Simulation summary

According to r²SCAN+rVV10, GaCrTe₃ (P2₁/m) has an average Bader volume of Ga of 18.0 Å^3, an average Bader volume of Cr of 12.6 Å^3 and an average Bader volume of Te of 39.2 Å^3.